Simulation summary

Formula & Space group & Theory & Remark & Mixing energy relative to GaS and GaSe in the R-3m structure [meV/atom] \\
\hline
ordered GaSe0.5S0.5 & P1 & r²SCANh & doubtful: it includes the strain energy of another functional's geometry & 3.598 \\